HSE06 run on MgZrAu6 in C2/m finished: calculated energy band gap = 0.0 eV
r2SCAN+rVV10 run on La(ClO2)(SO4) in C2/m, ISPIN = 1 finished: mean atomic volume = 16 Å^3/atom